First-principles data

CaI2 on ZrS2
functional: HSE06 with r2SCAN's spin-orbit shift
computed Eg(ZrS2): 1.98 eV
computed Eg(CaI2): 4.65 eV

vertical PtO2/CdI2 heterostructure of monolayers
functional: HSE06 with r2SCAN's spin-orbit shift
computed Eg(CdI2): 3.12 eV
computed Eg(PtO2): 3.43 eV

vertical PtSSe/MoSeS heterostructure of monolayers
functional: HSE06 with r2SCAN's spin-orbit shift
computed Eg(MoSeS): 1.94 eV
computed Eg(PtSSe): 2.11 eV

vertical Bi2Te3/PtSeS heterostructure of monolayers
functional: HSE06 with r2SCAN's spin-orbit shift
computed Eg(PtSeS): 2.11 eV

WS2 on GaSe
functional: HSE06 with r2SCAN's spin-orbit shift
computed Eg(GaSe): 2.98 eV
computed Eg(WS2): 2.04 eV